Simulation summary

Compound, Space group, Theory, Result
In2Au3As5, R3m, r²SCAN, "cell volume (hexagonal axes, Z = 3) 771.8 Å³"
MgHgS2, Pmc21, PET-OMAD-S (machine-learned potential), cell volume 190.5 Å³; number of formula units Z 2; volume per atom 23.82 Å³
MgZnHg4S2Se4, Cm, HSE06, cell volume 636.9 Å³; number of atoms in the cell 24; volume per atom 26.54 Å³
MgBeBN, P63/mmc, r²SCAN, cell volume (16 atoms) 133.6 Å³
In5AlP4Sb2, P3m1, r²SCAN, cell volume 333.2 Å³; number of formula units Z 1
Al2Ga2MgZnO8, Imm2, r²SCAN, cell volume 276.7 Å³; number of formula units Z 2
Zr3GaC, Cmcm, r²SCAN, cell volume 356.5 Å³; number of atoms in the cell 20; volume per atom 17.83 Å³
Sr2FeRuO6, P1, r²SCAN, cell volume 120.4 Å³; number of formula units Z 1
C49 zirconium disilicide, -, OFR2, cell volume (Z = 4) 198.7 Å³; volume per atom 16.56 Å³
K3Ta3O6(BO3)2, P-62m, r²SCAN, cell volume 262.0 Å³; number of formula units Z 1; volume per atom 13.10 Å³
Ti4NiAg, P4/mmm, r²SCAN, cell volume 94.74 Å³; number of atoms in the cell 6
Mg2Pb2SSe3, P3m1, rVV10, cell volume 256.4 Å³; number of formula units Z 1; volume per atom 32.05 Å³
Hf2TiZrN4, P2/m, HSE03, cell volume 89.37 Å³; number of atoms in the cell 8; volume per atom 11.17 Å³
Sr2MgIrO6, I4/m, r²SCAN, cell volume 245.4 Å³; number of atoms in the cell 20; volume per atom 12.27 Å³
YTaN2, P63/mmc, optB88-vdW, cell volume (8 atoms) 97.36 Å³
RbCoO2, P63/mmc, LDA+U, cell volume (Z = 2) 91.08 Å³